Q: What does DFT (PBE) give for cubic LiCu3 [Pm-3m, No. 221] (remark: doubtful: it includes the strain energy of another functional's geometry)?
A: The energy of mixing from Li and Cu in the Fm-3m structure is -12.15 meV/atom.